First-principles data

Bi2RuAlO6 (bismuth ruthenium aluminum oxide) (P4/mmm)
functional: r2SCAN meta-GGA
volume of the conventional unit cell (10 atoms): 114.8 Å³

CdZn4S2Se3 (R3m)
functional: MACE-MPA-0+D3(BJ) (machine-learned potential)
volume of the unit cell (hexagonal axes, 30 atoms): 678.0 Å³

monoclinic InGaO3
functional: r2SCAN+rVV10
cell volume: 244.4 Å³
number of formula units Z: 4
volume per atom: 12.22 Å³

C8H20Br2CoN4O4 (P21/c)
functional: r2SCAN+rVV10
volume of the conventional unit cell: 788.6 Å³
number of atoms in the cell: 78

BSb3As4 (Amm2)
functional: MACE-MPA-0 (machine-learned potential)
remark: doubtful: it relaxed to a cell whose proportions differ from the given one's by over 8%
conventional cell volume: 390.1 Å³
number of atoms in the cell: 16

LiCuGa2Se4 (I-42m)
functional: r2SCAN meta-GGA
cell volume (16 atoms): 357.0 Å³
volume per atom: 22.31 Å³

KNa2VO4 (potassium sodium vanadium oxide) (I-42m)
functional: vdW-DF3-opt2
unit-cell volume: 240.6 Å³
number of atoms in the cell: 16

Cr2OsC (chromium osmium carbide) (R-3m)
functional: r2SCAN meta-GGA
cell volume (hexagonal axes): 130.6 Å³
number of formula units Z: 3

Th-Ni compound ThNi5 (P6/mmm)
functional: r2SCAN meta-GGA
conventional cell volume: 82.32 Å³
number of formula units Z: 1

RbLi2TeCl (I4mm)
functional: r2SCAN+rVV10
cell volume V (Z = 2): 271.0 Å³

ZrNbO4 (zirconium niobium oxide) (P21212)
functional: r2SCAN meta-GGA
unit cell volume (Z = 2): 146.9 Å³
volume per atom: 12.24 Å³

Ni6GaBi (Pmm2)
functional: DFT-LDA
conventional cell volume: 94.85 Å³
number of atoms in the cell: 8

Ta3NbAs4 (C2)
functional: r2SCAN meta-GGA
unit cell volume: 278.4 Å³
number of atoms in the cell: 16

wurtzite BP (P63mc)
functional: r2SCAN+D3(BJ)
cell volume (Z = 2): 46.12 Å³

CaN2Cl2 (C2/m)
functional: vdW-DF-cx
cell volume V: 256.6 Å³
number of formula units Z: 2

AsTaSe4 (Cmmm)
functional: MACE-MPA-0 (machine-learned potential)
volume of the conventional unit cell: 301.6 Å³
number of formula units Z: 2
volume per atom: 25.14 Å³

V2S5 (vanadium sulfide) (I4/mmm)
functional: PET-OMAD-S (machine-learned potential)
conventional cell volume: 394.8 Å³
number of formula units Z: 2

Zr-Au-Ga compound ZrAuGa (F-43m)
functional: r2SCAN meta-GGA
unit-cell volume (Z = 4): 245.8 Å³

AsP3 (P-1)
functional: vdW-DF2
unit cell volume (Z = 2): 192.6 Å³

Zr19TiSnSb12N3 (P312)
functional: DFT (PBEsol)
unit cell volume: 715.7 Å³
number of formula units Z: 1

W3Si4 (tungsten silicide) (I4/mmm)
functional: r2SCAN meta-GGA
cell volume V: 192.4 Å³
number of atoms in the cell: 14

Ta-Ru-Co-Ni compound Ta4RuCo4Ni (P4/mmm)
functional: DFT (PBEsol)
unit-cell volume: 135.3 Å³
number of formula units Z: 1
volume per atom: 13.53 Å³

W-Ti compound W4Ti3 (R3m)
functional: HSE06 hybrid DFT
cell volume (hexagonal axes): 335.4 Å³
number of atoms in the cell: 21
volume per atom: 15.97 Å³

Hf3Sn (Pm-3n)
functional: PET-OMat-S (machine-learned potential)
unit cell volume: 174.7 Å³
number of formula units Z: 2